Calculated properties

HISS run on MgBeZn₂Te₄ (R3m), -2.4% (101̄0) biaxial strain finished: lowest optical phonon at the zone centre (negative if imaginary) = 32.83 cm⁻¹
r2SCAN+U run on double perovskite La₂NiMnO₆ (P2₁/c), evaluated at temperature T = 600 K finished: lattice thermal conductivity within one 100 nm grain (a) = 2.1 W/(m K), lattice thermal conductivity within one 100 nm grain (b) = 2.0 W/(m K), lattice thermal conductivity within one 100 nm grain (c) = 1.9 W/(m K)
r²SCAN run on CaMgPt₂P₂ (Pmc2₁) finished: shear modulus = 40.7 GPa, Young's modulus = 109 GPa, Poisson ratio = 0.34, density = 7.82 g/cm³, hydrostatic bulk modulus = 98.8 GPa, universal anisotropy index = 7.3
r²SCAN run on Ba₃Pt₄In₄ (Immm) finished: interband ε2 (0.5 eV) = 48, interband ε2 (0.75 eV) = 28, interband ε2 (1 eV) = 26, interband ε2 (1.25 eV) = 21, interband ε2 (1.5 eV) = 16, interband ε2 (2 eV) = 15
r²SCAN run on CsTl₃(SeO₃)₂ (P3̄) finished: electron mass (in the ab plane) = 1.5 m_e, electron mass (along c) = 1.2 m_e
r²SCAN run on MgNpO₄ (Cmmm) finished: hole mass (along a) = 19 m_e, hole mass (along c) = 26 m_e, hole mass (along b) = 35 m_e
HSE run on FeZnO₃ (R3̄), point defect Cd_Zn, site fraction 1/8 (remark: doubtful: the cell isn't fully relaxed) finished: density of states within about 0.4 eV of the Fermi level = 0.000 states/eV per atom, net spin moment of the cell = 32 μB, largest spin moment on one atom = 4.131 μB
GGA-PBEsol run on CdO (P42/mnm) (remark: doubtful: two programs disagree under PBEsol) finished: mean linear thermal expansion coefficient at 300 K = 0.064 10⁻⁶/K; vs lab value: CdO (NaCl type, Fm-3m): linear thermal expansion coefficient = 13.2 10⁻⁶/K (mean coefficient on heating, labelled alpha-1000)